According to r2SCAN shifted to the HSE06 gap, RbKNaH3 (P2_1/m, #11) has a long-wavelength refractive index of 1.62, an electronic contribution to the dielectric constant of 2.61, a RI at 589 nm of 1.66, a static electronic birefringence of 0.007, a birefringence at a wavelength of 589 nm of 0.008 and a Vd of 18.